Crystal & Space group & System & Functional & Remark & Work function [eV] \\
\hline
BaPtSb & P-6m2 & (10-11) surface, ending in Sb over Ba & r²SCAN+rVV10 & - & 3.76 \\
ScNiSi₃ (1 0 0) surface & Cmmm, #65 & 3.8 Å thick film & DFT-PBEsol & - & 4.69 \\
Pt2Sn & I4/mmm & (114) surface & DFT-r2SCAN & - & 4.68 \\
V6GaSi & Pm-3 & (111) surface, ending in Si over 3 V & DFT-r2SCAN & - & 4.19 \\
LaPt₂In (101̄0) surface & P6₃/mmc, #194 & outermost layer LaPt₂, subsurface LaPt₂ & DFT-r2SCAN & - & 3.29 \\
Mn5Fe2Ni3 & Cmmm & (110) surface, 9.3 Å film & DFT-HSE06 & doubtful & 3.87 \\
niobium diphosphide (0 1 0) surface & C2/m, #12 & 4.9 Å thick film & vdW-DF3-opt2 & - & 4.64 \\
La₃Ga₃Ge (0 1 0) surface & Imm2, #44 & 11.1 Å thick film & v2-sregTM & - & 3.49 \\
Sc₂SbAs (0 0 1) surface & P4/nmm, #129 & - & DFT-r2SCAN & - & 4.51 \\
Ta₅W₄Ru (1 1 0) surface & P4/mmm, #123 & 6.8 Å thick film & DFT-r2SCAN & - & 4.84 \\
MnCo₄Ga₅ (0 0 1) surface & P4/mmm, #123 & outermost layer Ga, subsurface Co, Ga, Co, Ga, Co, Ga and Co & DFT-r2SCAN & - & 3.99 \\
BaRh₂B₂ (1 0 3) surface & I4/mmm, #139 & outermost layer Rh, subsurface B & DFT-r2SCAN & - & 3.23 \\
fluorite protactinium(IV) oxide (1 1 0) surface & - & 7.6 Å thick film & DFT-HSE06 & - & 2.33 \\
SrGa₅ (112̄2) surface & P6/mmm, #191 & - & r²SCAN+rVV10 & - & 3.92 \\
BaMgAu₂Zn₂ (101̄0) surface & P3̄m1, #164 & outermost layer AuZn, subsurface BaMg & DFT-r2SCAN & - & 3.82 \\
Heusler Ru₂MnGe (1 0 0) surface & - & outermost layer 2 Ru, subsurface MnGe & DFT-r2SCAN & - & 4.15 \\
ZrAu & P4/nmm & (001) surface, 12.6 Å film & r²SCAN+SOC & - & 3.93 \\
HfCuSi₂ (1 0 2) surface & P4/nmm, #129 & - & DFT-r2SCAN & - & 4.50 \\
CaAuGa & Pnma & (101) surface & DFT-r2SCAN & - & 2.96 \\
Cu3Au-type Pt₃Zn (1 1 0) surface & - & outermost layer 2 Pt, subsurface PtZn & DFT-r2SCAN & - & 4.93 \\
Sr6TaO8 & Fm-3m & (110) surface, ending in half a plane of Sr over 2 O & DFT-r2SCAN & - & 2.32 \\
manganese aluminum germanide (0 0 1) surface & Pnma, #62 & outermost layer Al, subsurface Ge & DFT-r2SCAN & - & 4.08 \\
Sc2O & I41/amd & (110) surface, 10.8 Å film & vdW-DF-cx & - & 2.40 \\
Sr₃CrN₃ (101̄0) surface & P6₃/m, #176 & outermost layer Sr, subsurface N and Sr & DFT-r2SCAN & - & 2.61 \\